DFT results

Crystal, Symmetry, Method, Remark, Net moment per formula unit [μB]
Cr2O4(IO3), P1, r2SCAN+rVV10, the magnetic order is undecided, 3.0